{"compound": "monoclinic OsS2Br6", "space_group": "C2/c", "method": "r2SCAN+rVV10", "cell volume V (36 atoms) [Å³]": 1060, "volume per atom [Å³]": 29.44}
{"compound": "orthorhombic CsY4Ge5", "space_group": "Cmcm", "method": "DFT-PBEsol", "unit cell volume (Z = 4) [Å³]": 1079}
{"compound": "face-centered cubic Al", "method": "DFT-PBEsol", "cell volume V (4 atoms) [Å³]": 64.58}
{"compound": "K2ZnF4", "space_group": "I4/mmm", "method": "DFT-r2SCAN", "conventional cell volume [Å³]": 213.6, "number of atoms in the cell": 14}
{"compound": "orthorhombic HfRu2Te6", "space_group": "Pmn2_1", "method": "r2SCAN+rVV10", "unit cell volume [Å³]": 1822, "number of formula units Z": 8}
{"compound": "RbCOF3", "space_group": "P21/c", "method": "SevenNet-l3i5 (machine-learned potential)", "cell volume [Å³]": 400.8, "number of formula units Z": 4}
{"compound": "tetragonal Mn2B", "space_group": "I4/mcm", "method": "MACE-MPA-0 (machine-learned potential)", "unit cell volume (12 atoms) [Å³]": 106.3, "volume per atom [Å³]": 8.858}
{"compound": "rhombohedral TiTa2N3", "space_group": "R-3m", "method": "DFT-r2SCAN", "conventional cell volume (hexagonal axes, Z = 3) [Å³]": 184.1}
{"compound": "ZnHg3Se4", "space_group": "Amm2", "method": "HSE12s", "unit cell volume [Å³]": 442.4, "number of formula units Z": 2}
{"compound": "rhombohedral Zn2HfSiO6", "space_group": "R3", "method": "DFT-PBEsol", "cell volume V (hexagonal axes) [Å³]": 299.8, "number of atoms in the cell": 30}
{"compound": "CoNi3Si8", "space_group": "Cmmm", "method": "MACE-MPA-0 (machine-learned potential)", "unit-cell volume (24 atoms) [Å³]": 318.5}
{"compound": "Cs2Mo3O10", "space_group": "C2/c", "method": "DFT-r2SCAN", "volume of the conventional unit cell (60 atoms) [Å³]": 1172, "volume per atom [Å³]": 19.53}